tantalum germanide (Ta₃Ge) [P4₂/n, #86]
functional: r2SCAN
magnetic moment: 0.00 μB/formula unit

intermetallic CeZn₂ [Imma, #74]
functional: r2SCAN
total spin moment: 0.00 μB/formula unit

strontium calcium iron oxide (SrCaFe₄O₈) [Imm2, #44]
functional: r2SCAN
magnetic moment: 0.00 μB per formula unit

NaAg2ZnF6 [P21/c]
functional: r2SCAN
magnetic moment: 1.0 μB/formula unit

intermetallic Ti₃Fe₅ [Im3̄m, #229]
functional: PBE
remark: another spin order may be lower
net moment per formula unit: 4.27 μB

lanthanum tin silicide (La₄Sn₂Si) [C2/m, #12]
functional: r2SCAN
total moment μ_tot: 1.45 μB per formula unit

Zr3NbPd2N [Fd-3m]
functional: PBEsol
total magnetic moment: 0.00 μB/formula unit

potassium zinc nitride (KZnN) [P6₃/mmc, #194]
functional: r2SCAN
net magnetic moment: 0.00 μB per formula unit

europium iridium silicide (EuIr₂Si₂) [P4/nmm, #129]
functional: r2SCAN
net magnetic moment: 0.00 μB per formula unit

manganese iron fluoride (MnFeF₆) [C2/c, #15]
functional: r²SCAN+U
magnetic moment: 0.00 μB/formula unit

C₁₄H₂₀MnN₂S₁₀ [P1̄, #2]
functional: mTASK
remark: another spin order may be lower
total magnetic moment: 5.01 μB per formula unit

Cu3VS3 [Cmm2]
functional: r²SCAN+rVV10
remark: the magnetic order is undecided
total spin moment: 0.36 μB per formula unit

LiHP2O6 [C2/c]
functional: r2SCAN
magnetic moment per formula unit: 0.00 μB

lead(II) titanate [Pbam, #55]
functional: r²SCANh
magnetic moment: 0.00 μB/formula unit

yttrium cobalt silicide (Y₃CoSi₃) [C2/m, #12]
functional: PBE
total spin moment: 0.00 μB per formula unit

intermetallic FeIr₄Al₅ [P4/mmm, #123]
functional: r2SCAN
total magnetic moment: 0.00 μB/formula unit